Crystal, Space group, Method, Result
trigonal Sc1 Y1, "P-3m1, #164", DFT (r2SCAN), unit-cell volume 117.1 Å³; number of atoms in the cell 4
cubic Ge4 S3 Se1, "Pm-3m, #221", DFT (PBEsol), unit cell volume 157.0 Å³; number of formula units Z 1; volume per atom 19.63 Å³
ε-InSe, "P-6m2, #187", optB86b-vdW, conventional cell volume 237.6 Å³; number of formula units Z 4; volume per atom 29.70 Å³
monoclinic La3 Sb1 Si3, "P2/m, #10", DFT (r2SCAN), unit cell volume 787.4 Å³; number of formula units Z 4; volume per atom 28.12 Å³
rock-salt LuBi, "Fm-3m, #225", DFT (r2SCAN), volume of the unit cell 239.0 Å³; number of formula units Z 4
rhombohedral B5 Cr2 Ti2 W1, "R-3m, #166", DFT (PBE), "unit cell volume (hexagonal axes, 30 atoms) 310.2 Å³; volume per atom 10.34 Å³"
orthorhombic Ag3 Cr1 S4, "Fmm2, #42", DFT (PBEsol), conventional cell volume (32 atoms) 664.9 Å³; volume per atom 20.78 Å³
cubic Pb3 Zn1, "Fm-3m, #225", DFT (PBE), cell volume (Z = 4) 460.4 Å³
tetragonal Cr1 Nb2 Zn1, "P4/mmm, #123", DFT (r2SCAN), unit cell volume 61.57 Å³; number of formula units Z 1; volume per atom 15.39 Å³
tetragonal Ir1 La2 Pd1, "P4/mmm, #123", DFT (r2SCAN), cell volume V 95.56 Å³; number of formula units Z 1
rhombohedral Bi3 Ga7 N1 P3, "R3m, #160", DFT (PBEsol), unit cell volume (hexagonal axes) 979.6 Å³; number of atoms in the cell 42
trigonal C1 Hg5 Ti2, "P-3m1, #164", DFT (r2SCAN), cell volume V 152.3 Å³; number of formula units Z 1; volume per atom 19.04 Å³
tetragonal Ag2 Li1 Se4 Ta1, "I-4, #82", PET-MAD-S 1.6 (machine-learned potential), unit cell volume (Z = 2) 419.0 Å³; volume per atom 26.19 Å³
hexagonal Mo1 N2 Zn1, "P63mc, #186", DFT (r2SCAN), unit-cell volume 84.00 Å³; number of formula units Z 2
trigonal Al1 Ga2 N1 P2, "P3m1, #156", DFT (r2SCAN), cell volume (12 atoms) 206.4 Å³
orthorhombic Br2 Cl2 Co1 Li2, "Cmmm, #65", hybrid DFT (HSE06), conventional cell volume (Z = 2) 294.6 Å³; volume per atom 21.04 Å³
Mo, Im-3m, r2SCAN+rVV10, unit-cell volume 31.17 Å³; number of atoms in the cell 2
tetragonal Ca1 O6 Pb1 Sn2, "P4/mmm, #123", MS2, unit cell volume (Z = 1) 132.2 Å³
bcc In, -, DFT (PBEsol), unit cell volume (2 atoms) 51.73 Å³; volume per atom 25.86 Å³
cubic Rh1 Sc1 Zn4, "F-43m, #216", hybrid DFT (HSE06), cell volume V 351.1 Å³; number of formula units Z 4
LiBaLaTeO6, F-43m, LDA+U, cell volume (Z = 4) 486.7 Å³; volume per atom 12.17 Å³
rhombohedral N1 Sn1 Ti2, "R-3m, #166", hybrid DFT (HSE06), unit cell volume (hexagonal axes) 174.2 Å³; number of formula units Z 3
cubic Ba2 O6 Sr1 W1, "F-43m, #216", DFT (r2SCAN), volume of the conventional unit cell (40 atoms) 684.0 Å³
rhombohedral Co1 La1 O3, "R-3c, #167", DFT (PBE), "cell volume V (hexagonal axes, 30 atoms) 338.4 Å³"